| Crystal | Space group | Method | Result |
|---|---|---|---|
| C4H9CaCl2N3O11 | P-1 | r2SCAN+rVV10 | n(C 2p) per atom summed over filled states 2.4; mean energy of the filled carbon 2p states measured from the valence band edge -5.52 eV; n(O 2p) per atom summed over filled states 4.8; mean energy of the filled oxygen 2p states measured from the valence band edge -3.84 eV; n(N 2p) per atom summed over filled states 3.9; mean energy of the filled nitrogen 2p states measured from the valence band edge -5.09 eV |
| PuTh3Sr4N8 | R-3m | r2SCAN | n(Pu 5f) per atom summed over filled states 4.9; mean energy of the filled plutonium 5f states measured from the valence band edge -1.35 eV; n(N 2p) per atom summed over filled states 4.2; mean energy of the filled nitrogen 2p states measured from the valence band edge -1.92 eV |
| AuHgAsS3 | Cc | r2SCAN+rVV10 | n(Hg 5d) per atom summed over filled states 9.9; mean energy of the filled mercury 5d states measured from the valence band edge -6.87 eV; n(Au 5d) per atom summed over filled states 9.6; mean energy of the filled gold 5d states measured from the valence band edge -3.08 eV; n(As 4s) per atom summed over filled states 1.8; mean energy of the filled arsenic 4s states measured from the valence band edge -10.56 eV |
| K2TlCaBr5 | Cmc21 | r2SCAN+rVV10 | n(K 3p) per atom summed over filled states 6.0; mean energy of the filled potassium 3p states measured from the valence band edge -12.68 eV; n(Tl 6s) per atom summed over filled states 1.9; mean energy of the filled thallium 6s states measured from the valence band edge -3.69 eV; n(Tl 6p) per atom summed over filled states 0.8; n(Br 4p) per atom summed over filled states 5.7 |
| RePa3Cs2O12 | R-3m | r2SCAN | n(Re 5d) per atom summed over filled states 3.7; mean energy of the filled rhenium 5d states measured from the valence band edge -5.02 eV; n(O 2p) per atom summed over filled states 4.7; mean energy of the filled oxygen 2p states measured from the valence band edge -2.02 eV |
| Au9Mg2 | C2/m | r2SCAN | n(Au 5d) per atom summed over filled states 9.8; mean energy of the filled gold 5d states measured from the Fermi level -4.59 eV |
| Ta6C5 | C2/m | r2SCAN | n(Ta 5d) per atom summed over filled states 3.8; n(C 2p) per atom summed over filled states 3.3; mean energy of the filled carbon 2p states measured from the Fermi level -5.29 eV |
| Sr5Ge2Te2 | Cmce | r2SCAN+rVV10 | n(Ge 4s) per atom summed over filled states 1.7; mean energy of the filled germanium 4s states measured from the valence band edge -7.38 eV; n(Ge 4p) per atom summed over filled states 4.1; mean energy of the filled germanium 4p states measured from the valence band edge -1.07 eV; n(Te 5s) per atom summed over filled states 1.8; mean energy of the filled tellurium 5s states measured from the valence band edge -11.33 eV |